DFT results

BaSrHf2O6 (barium strontium hafnium oxide) (Imm2, orthorhombic) by PET-OMAD-S (machine-learned potential) -> conventional cell volume 277.9 Å³, number of formula units Z 2